Calculated properties

Within MACE-MPA-0 (machine-learned potential), AlMo2Rh (space group P4/mmm) (constrained to the Mo2RhCo lattice) is found to have a Voigt–Reuss–Hill shear modulus of 116.5 GPa, a Hill-averaged Young's modulus of 311.8 GPa, a C11 of 524.7 GPa, a C12 of 226.0 GPa, a C13 of 267.4 GPa and a C33 of 358.8 GPa.
Au8Li (space group I4/mmm) was studied in MACE-MPA-0 (machine-learned potential), where its Voigt–Reuss–Hill shear modulus equals 22.44 GPa, its Hill-averaged Young's modulus equals 63.34 GPa, its C11 equals 154.3 GPa, its C12 equals 95.32 GPa, its C13 equals 110.0 GPa and its C33 equals 135.9 GPa.
Within PET-OMAD-S (machine-learned potential), HfSi6TaZr (space group P2) is found to have a Voigt–Reuss–Hill shear modulus of 96.53 GPa, a Hill-averaged Young's modulus of 236.6 GPa, a ν_VRH of 0.226, a longitudinal wave speed c_L in a polycrystal of 6.059 km/s, a v_t (polycrystal) of 3.606 km/s and an elastic-constant Debye temperature T_D of 477.9 K.
Within GAM, B3N2P (space group I-4m2) is found to have a Voigt–Reuss–Hill shear modulus of 256.1 GPa, a Hill-averaged Young's modulus of 574.5 GPa, a C11 of 577.4 GPa, a C12 of 37.91 GPa and a C13 of 119.8 GPa.
Within PET-MAD-S 1.6+D3(BJ) (machine-learned potential), Cd2InLiTe4 (space group I-42m) is found to have a Voigt–Reuss–Hill shear modulus of 12.54 GPa, a Hill-averaged Young's modulus of 33.37 GPa, a C11 of 41.97 GPa, a C12 of 26.71 GPa, a C13 of 28.79 GPa and a C33 of 43.95 GPa.
Within PBEsol, Sr4Au2AsP (space group P2/m) is found to have a Voigt–Reuss–Hill shear modulus of 17.79 GPa, a Hill-averaged Young's modulus of 45.37 GPa, a ν_VRH of 0.275, a longitudinal wave speed c_L in a polycrystal of 3.145 km/s and a v_t (polycrystal) of 1.753 km/s.
GaAl3B2Sb6 (space group P3m1) was studied in PET-OMAD-S (machine-learned potential), where its Voigt–Reuss–Hill shear modulus equals 30.76 GPa, its Hill-averaged Young's modulus equals 78.78 GPa, its C11 equals 99.28 GPa, its C12 equals 35.59 GPa, its C13 equals 35.89 GPa and its C33 equals 128.5 GPa.
Within CAM-B3LYP, Al2Cu2SeTe3 (space group C2) is found to have a Voigt–Reuss–Hill shear modulus of 29.75 GPa, a Hill-averaged Young's modulus of 75.49 GPa, a ν_VRH of 0.269, a longitudinal wave speed c_L in a polycrystal of 4.319 km/s, a v_t (polycrystal) of 2.429 km/s and an elastic-constant Debye temperature T_D of 270.0 K.
Within PET-OMat-S (machine-learned potential), CoNi3Pt2 (space group Pm) is found to have a Voigt–Reuss–Hill shear modulus of 87.76 GPa, a Hill-averaged Young's modulus of 229.6 GPa, a maximum zone-centre vibrational frequency of the computational cell of 258.8 1/cm, a formation energy referenced to the P2/m phases of NiPt and NiCo of -7.782 meV/atom, a ν_VRH of 0.308 and a longitudinal wave speed c_L in a polycrystal of 4.799 km/s.
Cd2S7Zn5 (space group R3m) was studied in Stillinger-Weber (force field), where its Voigt–Reuss–Hill shear modulus equals 32.83 GPa, its Hill-averaged Young's modulus equals 86.84 GPa, its C11 equals 132.3 GPa, its C12 equals 57.30 GPa, its C13 equals 56.17 GPa and its C33 equals 130.5 GPa.
Within MACE-MPA-0 (machine-learned potential), HfIn6 (space group Fm-3m) is found to have a Voigt–Reuss–Hill shear modulus of 26.88 GPa, a Hill-averaged Young's modulus of 69.86 GPa, a C11 of 86.71 GPa, a C12 of 43.71 GPa, a C44 of 31.21 GPa and a ν_VRH of 0.299.
Within MACE-MPA-0 (machine-learned potential), Cr2MoRu (space group R-3m) is found to have a Voigt–Reuss–Hill shear modulus of 80.62 GPa, a Hill-averaged Young's modulus of 217.2 GPa, a C11 of 335.0 GPa, a C12 of 187.8 GPa, a C44 of 85.66 GPa and a maximum zone-centre vibrational frequency of the computational cell of 224.1 1/cm.